Crystal	Space group	Method	Vibrational Helmholtz free energy at 50 K [meV per atom]	Vibrational Helmholtz free energy at 100 K [meV per atom]	Vibrational Helmholtz free energy at 200 K [meV per atom]	Vibrational Helmholtz free energy at 298 K [meV per atom]	Vibrational Helmholtz free energy at 600 K [meV per atom]	Vibrational Helmholtz free energy at 1000 K [meV per atom]
Cs1 I3 Ni1	P6₃/mmc, #194	r2SCAN+U+rVV10	13	2	-34	-82	-275	-590
Ca2 P2 Sr1	P3̄m1, #164	r2SCAN+rVV10	33	30	12	-16	-145	-376
Co1 In1 S3 Ti1	P2₁/m, #11	r2SCAN+rVV10	37	33	15	-13	-141	-369
SrCaSe2	R-3m	r2SCAN+rVV10	25	20	-2	-35	-181	-435
As4 Si1 Sn1 Zn2	I4̄2m, #121	r²SCAN	34	30	11	-18	-149	-382
Cs3AlTe3	P21/c	r2SCAN+rVV10	15	4	-33	-82	-275	-591
H6 Ru1 Yb2	Fm3̄m, #225	r²SCAN	136	134	125	111	42	-92
hexagonal elpasolite Cs₂NaAlF₆	-	r²SCAN	46	42	27	2	-115	-327